r²SCAN+rVV10 predicts that the 121Sb Mössbauer spectrum of Tl3Bi2SbTe6 (C2/m) has a Sb isomer shift relative to InSb of -6.77 mm/s.
BLYP predicts that Ga4AlPSb4 (R3m) has an electronic density of states near the Fermi level (within about 0.2 eV) of 0.040 states/eV per atom.
HSE06+D3(BJ) predicts that Nb4S9TeZr (P3m1) has a volume per atom of 19 Å³/atom.
r²SCAN gives HfInPd14 (P4/mmm) a PDOS(EF) of hafnium 5d orbitals per eV per atom of Hf of 0.21, a PDOS(EF) of palladium 4d orbitals per eV per atom of Pd of 0.82, a PDOS(EF) of indium 5s orbitals per eV per atom of In of 0.086 and a PDOS(EF) of indium 5p orbitals per eV per atom of In of 0.28.
r²SCAN gives Au2Cu2Ga (C2/c) (remark: metallic, and in good metals electrons carry most of the heat) a K/G of 5.23, a P-wave velocity VP of 3.65 km/s, a transverse acoustic velocity of 1.42 km/s, an average elastic wave velocity vm of 1.61 km/s, a Debye temperature of 196 K and a minimum lattice thermal conductivity of 0.60 W/m·K.
r²SCAN gives Dy2S4Zn (Pnma) a mean LO phonon frequency ωLO of 36 meV.
r²SCAN gives Ag9Au2La3 (Immm) a DOS at EF of 0.50 per eV per atom.
r²SCAN predicts that Cs2AsOF5 (I4mm) has a √⟨u²⟩ per Cartesian component for Cs at 0 K of 0.050 angstrom, a √⟨u²⟩ per Cartesian component for As at 0 K of 0.045 angstrom, a √⟨u²⟩ per Cartesian component for O at 0 K of 0.070 angstrom and a √⟨u²⟩ per Cartesian component for F at 0 K of 0.073 angstrom.
HISS gives the Sc_Mo defect in Ba2CrMoO6 (Fm-3m) (sublattice concentration 1/4) an electronic density of states near the Fermi level (within about 0.4 eV) of 0.074 states/eV per atom, a spin polarisation near the Fermi level of -99.92 %, a net spin magnetisation per cell of 11 μ_B and a maximum site-projected spin moment of 2.593 μ_B.
r²SCAN predicts that B2Ru5SiY2 (P4/mbm) has an imaginary dielectric function ε2 (interband only) at 3 eV of 15 and an imaginary dielectric function ε2 (interband only) at 5 eV of 11.
r²SCANh gives BaOsIrB2 (I-4m2) a volumetric mass density of 9.92 g cm⁻³ and a formation energy ΔEcp relative to the most competing phases of -6 meV per atom.
HSE06 gives C24H12B2N4O4 (P-1) a calculated band gap of 1.4 eV.
SevenNet-0 (machine-learned potential) gives AlSr2Zn7 (P-4m2) a formation enthalpy of -0.3 eV/atom.
r²SCAN+rVV10 predicts that a random mixed crystal of Nb3TeSe3 (P63/m) has a mean nearest-neighbor Nb–Te bond distance of 2.82 angstrom and a mean nearest-neighbor Nb–Se bond distance of 2.68 angstrom.
r²SCAN+rVV10 predicts that Cmc21 K2S3(010) on I-4 Cu2ZnSnS4(001) has a work of interfacial separation of 0.928 J m⁻² and a shortest interatomic distance across the interface of 2.24 angstrom.
HSE06 predicts that orthorhombic As2BaZn2 (001) (top layer As, then Zn, from the bulk band edges) has a surface ionisation energy of 4.5 eV.